La₂O₅Zn₂ (Pnma), interstitial H atom (Hᵢ), in the growth that favours it most
functional: r2SCAN with HSE06 band edges
formation energy with Fermi level at valence band top (charge +1): -0.50 eV
formation energy with Fermi level at valence band top (charge -1): 3.22 eV

CsCdP3O9 (Pnma), interstitial H, in the growth that favours it most
functional: r2SCAN with HSE06 band edges
formation energy with Fermi level at valence band top (charge +1): -2.01 eV
formation energy with Fermi level at valence band top (charge -1): 5.70 eV